Computed values

With SG4, we obtain for orthorhombic TiSc2N (Immm, #71) an average volume per atom of 16.6 Å^3/atom.

With r²SCAN+rVV10, we obtain for hexagonal BiLa3N (P6_3/mmc, #194) an intraband plasma frequency of 2.96 eV, a square root of the mean-square Fermi velocity of 3.86 ×10⁵ m/s, a product of resistivity and mean free path of 23.7 ×10⁻¹⁶ Ω m², a min. plasma freq. of 2.89 eV, a maximum plasma energy ħω_p of 3.09 eV and a resistivity–mean free path product along the best axis of 20.0 ×10⁻¹⁶ Ω m².

With HSE, we obtain for orthorhombic CaCs2I3Br (Immm, #71) a computed lowest direct bandgap of 5.16 eV, a computed band gap with SOC of 4.83 eV and a computed minimum direct band gap with spin-orbit coupling of 4.83 eV.

With r²SCAN+rVV10, we obtain for C38H34N6O2 (P-1) a distance to the convex hull of 233 meV per atom, a cohesive energy E_c of 5.09 eV/atom and a crystallographic density D_x of 1.31 g/cm^3.

Calculations on tetragonal PtIr3Mg2Ge4 (P-4m2, #115) with r²SCAN yield an interband part of Im ε(ω) at a photon energy of 3 eV of 10 and an interband part of Im ε(ω) at a photon energy of 5 eV of 7.3.

With r²SCAN+rVV10, we obtain for SrCd3Br8 (R-3m) a distance to the convex hull of 38 meV per atom, a cohesive energy E_c of 2.84 eV/atom and a crystallographic density D_x of 4.80 g/cm^3.

With r²SCAN, we obtain for orthorhombic Rh2MgY6 (Immm, #71) a worst-axis ρ_0λ of 58.6 ×10⁻¹⁶ Ω m².

With HSE, we obtain for Ba4BiAsO8 (Cmmm) (+1.5% uniaxial strain along [100]) a length of lattice vector a of 5.930 Å, a b of 13.42 Å, a unit-cell edge length c of 5.886 Å, a crystallographic density D_x of 6.815 g/cm^3, a mean nearest-neighbour distance of 2.190 Å and a shortest Bi–neighbor distance in the first coordination shell of 2.294 Å.

With r²SCAN, we obtain for tetragonal Al3AuLa4 (P4/mmm, #123) an intraband plasma frequency of 3.24 eV, a square root of the mean-square Fermi velocity of 3.74 ×10⁵ m/s, a product of resistivity and mean free path of 22.3 ×10⁻¹⁶ Ω m², a min. plasma freq. of 3.16 eV, a maximum plasma energy ħω_p of 3.41 eV and a resistivity–mean free path product along the best axis of 20.4 ×10⁻¹⁶ Ω m².

With HSE, we obtain for a S-for-N substitution (SN) (site 3 of 4) in trigonal Al3Ga3N4P2 (P3m1, #156) (1 out of 12) a DOS within ~0.4 eV of E_F of 0.110 states/eV per atom.

With HSE, we obtain for cubic Cd6GeO8 (Fm-3m, #225) a computed lowest direct bandgap of 1.43 eV and a computed band gap with SOC of 1.42 eV.

With r²SCAN, we obtain for the 99Ru Mössbauer parameters of monoclinic Pt6Rh2Ru (C2/m, #12) a Ru Mössbauer isomer shift with respect to ruthenium metal of -0.39 mm/s, an electric quadrupole interaction parameter eQV_zz for ruthenium of 0.08 mm/s, a principal component of the electric field gradient at the ruthenium site of 1.02 ×10²¹ V/m² and a Ru quadrupolar asymmetry parameter η_Q of 0.90.